Calculated properties

MgAl2GeAs4 (space group I-42m) / r²SCAN / conventional cell volume (Z = 2) 379.4 Å³
Fe8Li3ZnGe4 (space group I4/mmm) / PBEsol / conventional cell volume (Z = 2) 382.5 Å³ / volume per atom 11.95 Å³